{"compound": "PdSe2", "space_group": "C2/c, monoclinic", "method": "r2SCAN", "root mean square displacement (RMSD) of Pd along the crystallographic a axis at 298 K [Å]": 0.085, "rms displacement u_rms of Pd along [010] at T = 298 K [Å]": 0.099, "u_rms,∥c(Pd, 298 K) [Å]": 0.080, "root mean square displacement (RMSD) of Se along the crystallographic a axis at 298 K [Å]": 0.091, "rms displacement u_rms of Se along [010] at T = 298 K [Å]": 0.103, "u_rms,∥c(Se, 298 K) [Å]": 0.085}
{"compound": "VB2O4", "space_group": "C2/c", "method": "r2SCAN+U", "root mean square displacement (RMSD) of O along the crystallographic a axis at 298 K [Å]": 0.062, "rms displacement u_rms of O along [010] at T = 298 K [Å]": 0.059, "u_rms,∥c(O, 298 K) [Å]": 0.057}